Computed values

At the r2SCAN, harmonic, at constant volume level, Mo5B6 [Cmmm] shows a harmonic heat capacity C_V at 298 K (r2SCAN) of 197 J/(mol K).
According to r2SCAN, Ba2RhPdGe [P4/nmm] has a formation energy relative to the convex hull of 52 meV per atom, a crystal binding energy relative to isolated atoms of 4.14 eV atom⁻¹, a DOS at the Fermi level of 0.37 per eV per atom, a Sommerfeld parameter γ from the bare DOS at E_F of 4.35 mJ/(mol K²) and a density ρ of 6.30 g/cc.
According to r2SCAN+rVV10, KSmS2 [R-3m] has a S_vib(50 K) of 13.2 J/(mol K), a S_vib(100 K) of 44.4 J/(mol K), a S_vib(200 K) of 97.2 J/(mol K), a S_vib(298 K) of 133.6 J/(mol K), a S_vib(600 K) of 200.8 J/(mol K) and a S_vib(1000 K) of 251.6 J/(mol K).
According to r2SCAN, Cu3GeO2(PO4)2 [P2_1/m] has a S_vib(50 K) of 21 J/(mol K), a S_vib(100 K) of 75 J/(mol K), a S_vib(200 K) of 190 J/(mol K), a S_vib(298 K) of 286 J/(mol K), a S_vib(600 K) of 507 J/(mol K) and a S_vib(1000 K) of 694 J/(mol K).
At the r2SCAN level, La2Pd6Sn [P-3m1] shows a formation energy relative to the convex hull of 53 meV per atom, a crystal binding energy relative to isolated atoms of 4.76 eV atom⁻¹, a DOS at the Fermi level of 0.69 per eV per atom, a Sommerfeld parameter γ from the bare DOS at E_F of 14.67 mJ/(mol K²), a density ρ of 9.54 g/cc and a heat of formation with spin-orbit effects included of -0.787 eV atom⁻¹.
At the r2SCAN level, La4Ga2Si5 [P2/m] shows a formation energy relative to the convex hull of 87 meV per atom, a crystal binding energy relative to isolated atoms of 4.77 eV atom⁻¹, a DOS at the Fermi level of 0.34 per eV per atom, a Sommerfeld parameter γ from the bare DOS at E_F of 8.8 mJ/(mol K²) and a density ρ of 5.37 g/cc.
According to r2SCAN+rVV10, NbAsSe3 [Pnma] has a formation energy relative to the convex hull of 97 meV per atom, a crystal binding energy relative to isolated atoms of 4.14 eV atom⁻¹, a DOS at the Fermi level of 0.33 per eV per atom, a Sommerfeld parameter γ from the bare DOS at E_F of 3.95 mJ/(mol K²) and a density ρ of 5.38 g/cc.
At the a learned potential, quasi-harmonic to first order, at constant pressure, on a structure that the potential relaxed and DFT didn't level, Ir2Si3Te3 [R-3] shows a molar heat capacity C_p at 300 K using a machine-learning force field of 180.8 J/(mol K).
At the r2SCAN level, Y2CrC2 [C2/m] shows a formation energy relative to the convex hull of 49 meV per atom, a crystal binding energy relative to isolated atoms of 5.73 eV atom⁻¹, a DOS at the Fermi level of 0.43 per eV per atom, a Sommerfeld parameter γ from the bare DOS at E_F of 5.05 mJ/(mol K²) and a density ρ of 5.16 g/cc.
According to PBEsol, NbWMo2 [P4/mmm] has a minimum optical phonon frequency ω_min at the Γ point (imaginary modes negative) of 151.1 cm⁻¹, a direction-averaged CLTE at 300 K of 4.902 ppm/K, a linear thermal expansion coefficient perpendicular to the c axis at 300 K of 4.825 ppm/K, a CTE ∥ c at 300 K of 5.055 ppm/K, a macroscopic Grüneisen parameter at 300 K of 1.604 and a C_p(300 K) of 94.80 J/(mol K).
According to r2SCAN, Sc3ZrN4 [Cmmm] has a S_vib(50 K) of 2.4 J/(mol K), a S_vib(100 K) of 16.8 J/(mol K), a S_vib(200 K) of 70.4 J/(mol K), a S_vib(298 K) of 123.2 J/(mol K), a S_vib(600 K) of 242.4 J/(mol K) and a S_vib(1000 K) of 340.0 J/(mol K).
At the PBEsol+DMFT level, IrNi [I41/amd] shows an electronic specific heat coefficient of 5.964 mJ/(mol K²).
At the r2SCAN level, Y3Ni8In [R3m] shows a formation energy relative to the convex hull of 26 meV per atom, a crystal binding energy relative to isolated atoms of 4.70 eV atom⁻¹, a DOS at the Fermi level of 0.72 per eV per atom, a Sommerfeld parameter γ from the bare DOS at E_F of 20.3 mJ/(mol K²) and a density ρ of 8.03 g/cc.
At the PBEsol level, SrTl2P2 [P6_3/mmc] shows an entropy S at T = 298.15 K of 201.45 J/(mol K).
According to r2SCAN, LuGaO3 [P6_3cm] has an isochoric heat capacity C_V at T = 50 K of 14.0 J/(mol K), an isochoric heat capacity C_V at T = 100 K of 38.0 J/(mol K), an isochoric heat capacity C_V at T = 200 K of 76.5 J/(mol K), an isochoric heat capacity C_V at T = 298 K of 96.5 J/(mol K), an isochoric heat capacity C_V at T = 600 K of 116.5 J/(mol K) and an isochoric heat capacity C_V at T = 1000 K of 121.5 J/(mol K).
At the PBEsol+DMFT level, Ti4AlSiC2 [P-6m2] shows an electronic specific heat coefficient of 7.744 mJ/(mol K²).
According to PBEsol+DMFT, the (0001) surface of Sc4Ir2Rh [R-3m] (7.3 Å film) has an electronic specific heat coefficient of 13.734 mJ/(mol K²).
At the PBEsol+DMFT level, Co2Au10InSn3 [Cm] shows an electronic specific heat coefficient of 53.44 mJ/(mol K²).
According to r2SCAN, BaRh2Sb2 [P4/nmm] has a formation energy relative to the convex hull of 39 meV per atom, a crystal binding energy relative to isolated atoms of 4.38 eV atom⁻¹, a DOS at the Fermi level of 0.66 per eV per atom, a Sommerfeld parameter γ from the bare DOS at E_F of 7.85 mJ/(mol K²), a density ρ of 8.39 g/cc and a heat of formation with spin-orbit effects included of -0.777 eV atom⁻¹.
At the r2SCAN level, Li3GdP2 [P-3m1] shows an isochoric heat capacity C_V at T = 50 K of 21.0 J/(mol K), an isochoric heat capacity C_V at T = 100 K of 60.0 J/(mol K), an isochoric heat capacity C_V at T = 200 K of 108.0 J/(mol K), an isochoric heat capacity C_V at T = 298 K of 127.8 J/(mol K), an isochoric heat capacity C_V at T = 600 K of 143.4 J/(mol K) and an isochoric heat capacity C_V at T = 1000 K of 147.6 J/(mol K).
According to r2SCAN, Zr3ZnC2 [P6_3/mmc] has a formation energy relative to the convex hull of 65 meV per atom, a crystal binding energy relative to isolated atoms of 6.38 eV atom⁻¹, a DOS at the Fermi level of 0.41 per eV per atom, a Sommerfeld parameter γ from the bare DOS at E_F of 5.76 mJ/(mol K²) and a density ρ of 6.36 g/cc.
According to r2SCAN, SrPtRuO6 [P312] has a S_vib(50 K) of 18.0 J/(mol K), a S_vib(100 K) of 54.9 J/(mol K), a S_vib(200 K) of 128.7 J/(mol K), a S_vib(298 K) of 190.8 J/(mol K), a S_vib(600 K) of 326.7 J/(mol K) and a S_vib(1000 K) of 436.5 J/(mol K).
According to r2SCAN, Pd2Pt3 [I4/mmm] has a formation energy relative to the convex hull of 13 meV per atom, a crystal binding energy relative to isolated atoms of 5.07 eV atom⁻¹, a DOS at the Fermi level of 1.55 per eV per atom, a Sommerfeld parameter γ from the bare DOS at E_F of 18.30 mJ/(mol K²), a density ρ of 17.51 g/cc and a heat of formation with spin-orbit effects included of -0.029 eV atom⁻¹.
According to PBEsol+DMFT at 600 K with a fixed double counting, Zr3Co3GaSi2 [P-62m] (double counting: fixed, bands: pbesol, kelvin: 600) has a magnetic-ion contribution to the states at the poorer edge of the DMFT gap (0 if there is no gap or a wide band sets it) of 0.00 % and an electronic heat capacity coefficient by DMFT of 42.3 mJ/(mol K²).
According to r2SCAN, CaPtSi3 [I4mm] has a formation energy relative to the convex hull of 12 meV per atom, a crystal binding energy relative to isolated atoms of 5.04 eV atom⁻¹, a DOS at the Fermi level of 0.27 per eV per atom, a Sommerfeld parameter γ from the bare DOS at E_F of 3.20 mJ/(mol K²), a density ρ of 6.03 g/cc and a heat of formation with spin-orbit effects included of -0.681 eV atom⁻¹.
At the PBEsol+DMFT at 600 K with a fixed double counting level, Hf4TiC5 [R-3m] (double counting: fixed, bands: pbesol, kelvin: 600) shows a magnetic-ion contribution to the states at the poorer edge of the DMFT gap (0 if there is no gap or a wide band sets it) of 0.00 % and an electronic heat capacity coefficient by DMFT of 3.4 mJ/(mol K²).
At the r2SCAN level, La3Cu4Zn7 [C2/m] shows a formation energy relative to the convex hull of 42 meV per atom, a crystal binding energy relative to isolated atoms of 2.97 eV atom⁻¹, a DOS at the Fermi level of 0.49 per eV per atom, a Sommerfeld parameter γ from the bare DOS at E_F of 16.2 mJ/(mol K²) and a density ρ of 7.32 g/cc.
According to r2SCAN, AgZn [Cmcm] has a formation energy relative to the convex hull of 13 meV per atom, a crystal binding energy relative to isolated atoms of 2.21 eV atom⁻¹, a DOS at the Fermi level of 0.24 per eV per atom, a Sommerfeld parameter γ from the bare DOS at E_F of 1.14 mJ/(mol K²) and a density ρ of 9.21 g/cc.
At the r2SCAN level, LaRh6Si4 [P-6m2] shows a formation energy relative to the convex hull of 0.0 meV per atom, a crystal binding energy relative to isolated atoms of 6.05 eV atom⁻¹, a DOS at the Fermi level of 0.31 per eV per atom, a Sommerfeld parameter γ from the bare DOS at E_F of 8.1 mJ/(mol K²) and a density ρ of 8.89 g/cc.
According to r2SCAN, MnPt2 [Cmcm] has a formation energy relative to the convex hull of 34 meV per atom, a crystal binding energy relative to isolated atoms of 5.43 eV atom⁻¹, a DOS at the Fermi level of 0.62 per eV per atom, a Sommerfeld parameter γ from the bare DOS at E_F of 4.38 mJ/(mol K²), a density ρ of 16.46 g/cc and a heat of formation with spin-orbit effects included of -0.542 eV atom⁻¹.
According to PBEsol+DMFT, Nb7Co [Im-3m] has an electronic specific heat coefficient of 21.288 mJ/(mol K²).
At the r2SCAN+rVV10 level, In0.14Ge0.22Se0.06S0.58 glass (remark: a learned potential made the glass) shows a vibrational entropy at 300 K of 3.92 k_B per atom and a vibrational zero-point energy of 38.7 meV per atom.